First-principles data

r2SCAN gives CuBiF6 in R-3 a C15 of -13.0 GPa.
r²SCAN with HSE06 band edges predicts that InP3 on Si(110) (remark: this method failed its lab check) has an n-type Schottky barrier height of 0.38 eV and a p-type Schottky barrier height of 0.74 eV.
r2SCAN predicts that InZn2Pd4Zr in P4/mmm has a 4d-projected electron count per Zr site in the occupied bands of 3.0, an occupied Zr 4d band center relative to the Fermi level of -2.96 eV, a 4d-projected electron count per Pd site in the occupied bands of 9.4, an occupied Pd 4d band center relative to the Fermi level of -3.59 eV, a 3d-projected electron count per Zn site in the occupied bands of 10 and an occupied Zn 3d band center relative to the Fermi level of -7.50 eV.
r²SCAN+rVV10 predicts that Sc(HCO2)3 in R-3c has an average on-site IFC (Sc) of 270 N/m, an average on-site IFC (H) of 223 N/m, an average on-site IFC (C) of 926 N/m and an average on-site IFC (O) of 423 N/m.
B1WC gives SrAsH in R3m (biaxial ε∥ = +1.5%, (0001) plane) a strong-absorption edge at α = 10 × 10⁴ cm⁻¹ of 2.705 eV, a R(589 nm) of 21.76 %, a n(589 nm) of 2.749, an absorption index k at 589 nm of 0.000, a n(193 nm) of 2.330 and an absorption index k at 193 nm of 1.591.
r2SCAN gives the Pt 4f core level of Pt2Te3 in R-3m (reference: platinum, in space group 225) a binding energy with respect to EF of 72.15 eV, a XPS binding energy shift of 1.08 eV, an initial-state component of the XPS chemical shift of 0.42 eV and a screening contribution to the core-level shift of 0.66 eV.
r2SCAN gives the (10-11) YCa4Sb3 surface in P-31m a vacuum work function of 3.00 eV.
HSE06 predicts that the Ga 2p3/2 core level of In3GaP4 in P-43m has a core-electron binding energy (CEBE) measured from the VB top of 1113.56 eV.
PBEsol gives ilmenite-type NiMnO3 in R-3 (biaxial ε∥ = -1%, (0001) plane) a lowest optical-branch frequency at the BZ center (negative for an imaginary mode) of 198.7 cm-1.
r²SCAN + spin-orbit coupling gives SnCaBa in Pnma (remark: The undoped crystal's own electrons and holes change the coefficient by 10 μV/K or more up to 10¹⁹ per cm³ at 600 K and up to 10²⁰ at 900 K, and the second set's often at heavier doping and lower temperature too. Those values, of which some even have their sign reversed, hang on the gap, and on giving electrons and holes the same relaxation time. r2SCAN usually makes a gap too narrow. HSE06 gives these bands a gap of 0.57 eV) a thermoelectric power of the undoped crystal at 300 K with density-of-states scattering of -777 uV/K, a thermoelectric power of the undoped crystal at 600 K with density-of-states scattering of -399 uV/K and a thermoelectric power of the undoped crystal at 900 K with density-of-states scattering of -271 uV/K.
r²SCAN+U predicts that TiMn3CaSr3O12 in Pma2 has a nearest-neighbour Mn–O distance of 1.87 angstrom, a nearest-neighbour Ti–O distance of 1.92 angstrom, a nearest-neighbour Ca–O distance of 2.47 angstrom and a nearest-neighbour Sr–O distance of 2.55 angstrom.
HSE06 predicts that PuScI6 in C2/m has a calculated Eg (direct) of 2.45 eV.
PBEsol predicts that Lu2SbPO8 in P-42m has a relative permittivity εr (electronic contribution, averaged over directions) of 4.261, a directionally averaged long-wavelength refractive index of 2.064 and a Δn (ne − no) of 0.022.
r2SCAN gives rock-salt BaS in Fm-3m a calculated Eg (direct) of 2.70 eV. Experiment gives BaS (Fm-3m) a smallest direct gap of 3.94 eV (NaCl structure, 2 K, at X).
BLYP predicts that Bi2Os in Pnnm (remark: doubtful: it includes the strain energy of another functional's geometry) has a ΔHf of 0.58 eV atom⁻¹.
r2SCAN gives Sc2SbS in Pnma a surface energy of the most stable facet and termination of 0.86 J/m² and a WF of the most easily formed facet in its most stable termination of 4.22 eV.
HSE06 + spin-orbit coupling predicts that holes in tetragonal YPO4 has an absolute Seebeck coefficient S(T = 900 K) at doping level N = 1e+18 cm⁻³ of 864 uV/K, an absolute Seebeck coefficient S(T = 900 K) at doping level N = 1e+19 cm⁻³ of 665 uV/K, an absolute Seebeck coefficient S(T = 900 K) at doping level N = 1e+20 cm⁻³ of 468 uV/K and an absolute Seebeck coefficient S(T = 900 K) at doping level N = 1e+21 cm⁻³ of 276 uV/K.
PBE0 predicts that Be2Y3P4N11 in P4bm has a calculated Eg (direct) of 4.21 eV, a bandgap calculated with spin–orbit coupling (SOC) of 4.17 eV, a calculated density of 4.29 g/cm³ and an energy relative to the most stable decomposition products of 76 meV/atom.
r2SCAN gives adamite (Zn2AsO5H) a Zn root mean square displacement (1D RMSD) at 0 K of 0.045 angstrom, a H root mean square displacement (1D RMSD) at 0 K of 0.137 angstrom, an As root mean square displacement (1D RMSD) at 0 K of 0.035 angstrom and an O root mean square displacement (1D RMSD) at 0 K of 0.061 angstrom.
r²SCAN+rVV10 shifted to the HSE06 gap gives EuCsBr3 in Pnma a direct absorption edge (α = 1 μm⁻¹) of 3.48 eV, a calculated absorption threshold measured from the band-gap energy of 0.16 eV, a direct absorption edge (α = 10 μm⁻¹) of 4.17 eV, a direct optical absorption coefficient α at λ = 589 nm of 0.00 per μm and an ideal solar cell efficiency for a 0.5 μm thick absorber with direct absorption only of 1.4 %.
r²SCAN + spin-orbit coupling predicts that PbAg2GeS4 in Ama2 (remark: The undoped crystal's own electrons and holes change the coefficient by 10 μV/K or more up to 10¹⁸ per cm³ at 900 K, and the second set's often at heavier doping and lower temperature too. Those values hang on the gap, and on giving electrons and holes the same relaxation time. r2SCAN usually makes a gap too narrow) has an intrinsic Seebeck coefficient along the a axis at 600 K of -800 uV/K, an intrinsic Seebeck coefficient along the a axis at 900 K of -689 uV/K, a Sb (undoped, 900 K) of 24 uV/K, a Sc (undoped, 600 K) of 557 uV/K and a Sc (undoped, 900 K) of 352 uV/K.
r2SCAN predicts that SnCu2Y2Si in P-6m2 has a DOS at EF with SOC of 0.35 per eV per atom.
TASK gives GaAlBSb3 in C2221 a calculated bandgap of 1.08 eV.
r²SCAN-L predicts that CaAl2As2 in R-3m (+3.6% shear strain between [1-100] and [11-20]) has an E_strain of 4.826 meV/atom and a tangential stress of 1.801 GPa.
HISS gives a 2D form of TiZr2HfS8 in Pm (1 monolayer) a surface electron affinity of 5.30 eV.
r2SCAN gives Ba2MgSn3 in Cm a principal EFG component Vzz at the Mg site of 2.29 ×10²¹ V/m², a Mg quadrupolar asymmetry parameter ηQ of 0.09, a size of the Mg NMR quadrupolar coupling CQ of 11.0 MHz and a highest NQR transition frequency for Mg of 3.30 MHz.
r²SCAN+rVV10 predicts that VMnTe4 in P2/m has a C46 of -6.4 GPa.
HSE06 gives AlNbO4 in F-43m (at 6 GPa) a calculated bandgap of 6.65 eV.
r2SCAN predicts that LiMn2Rh3 in P4/mmm has an average volume per atom of 13.2 Å³/atom.
r²SCAN+rVV10 and r²SCAN predicts that ThSe3 in P2_1/m has a ν of the strongest IR band of 144 cm-1, an IR intensity of the most intense mode of 280 km/mol, a total IR intensity of 561 km/mol and a maximum polar LO phonon wavenumber of 287 cm-1.
HSE06 gives C3H7N5O6 in P-1 a calculated bandgap of 4.42 eV.
HSE06 gives C34H22N6O14Zn4 in P-1 a calculated bandgap of 4.17 eV.